DFT results

hybrid DFT (HSE06) gives MoPAs (Cmc21) a lowest optical phonon at the zone centre (negative if imaginary) of 152.4 cm⁻¹.

CHGNet 0.3.0 (machine-learned potential) gives tetragonal YC2 (I4/mmm) a lowest optical phonon at the zone centre (negative if imaginary) of 143.7 cm⁻¹.

DFT (r2SCAN) predicts that T′-phase La2CuO4 (biaxially strained by +1% in the (110) plane) has a lowest optical phonon at the zone centre (negative if imaginary) of 118.9 cm⁻¹.

DFT-PBEsol predicts that tetragonal LaZn3Al (I4mm, tetragonal) has a lowest optical phonon at the zone centre (negative if imaginary) of 64.87 cm⁻¹, a resistivity from phonons at 300 K (in the basal plane) of 20.04 μΩ cm, a resistivity from phonons at 300 K (along c) of 20.53 μΩ cm, an electron-phonon coupling constant λ of 0.430 and an electrons' mean free path at 300 K of 7.080 nm.